Hf4CoP (No. 124), (101) facet, terminated by 2 Hf over CoP by r²SCAN => surface energy 1.98 J/m²
BaOs4Sb12 (No. 204), (301) facet by r²SCAN => surface energy 1.02 J/m²
CaNiAl (No. 57), (010) facet, 15.0 Å film by GGA-PBEsol => surface energy 1.50 J/m²
Zr2Al5Ge (No. 65), (110) facet by r²SCAN => surface energy 1.46 J/m²
FeAl3 (iron trialuminide) (No. 136), (212) facet, no spin by r²SCAN (remark: may be polar) => surface energy 1.96 J/m²
Ba2La(CO3)3F (P21/m), (001) surface, ending in BaF over 2 O by r²SCAN => surface energy 0.52 J/m²
In3GaPSb3 (Cm), (010) surface, 11.1 Å film by r2SCAN+SOC (remark: doubtful: it includes the strain energy of another functional's geometry) => surface energy 0.48 J/m²
HfZrSb (No. 129), (110) facet by r²SCAN => surface energy 1.39 J/m²
Co3Ni4Pt (No. 187), (30-31) facet by r²SCAN => surface energy 2.26 J/m²
WMn5Al2 (No. 123), (113) facet by r²SCAN => surface energy 1.92 J/m²
tau-Co21Al2B6, (110) facet by RPBE => surface energy 2.30 J/m²
Si2S (Cmcm), (010) surface by r2SCAN+rVV10 => surface energy 0.14 J/m²
Be2ClF7 (No. 9), (001) facet by r2SCAN+rVV10 => surface energy 0.47 J/m²
Lu2NiSi6 (No. 12), (111) facet, no spin by r²SCAN => surface energy 1.55 J/m²
CaYCu4Si4 (P4/mmm), (103) surface, ending in 2 Cu over 2 Si by r²SCAN => surface energy 1.32 J/m²
KAuS5 (No. 72), (010) facet, terminated by half a plane of K over AuS2 by r²SCAN => surface energy 0.22 J/m²